{"formula": "amorphous SiO2/largely crystalline HfO2 stack with an Ce–Ac oxide layer, 75% Ce and 25% Ac", "xc": "r²SCAN with HSE06's opening", "remark": "a learned potential made the glass", "theoretical band gap E_g of the slab [eV]": 2.593}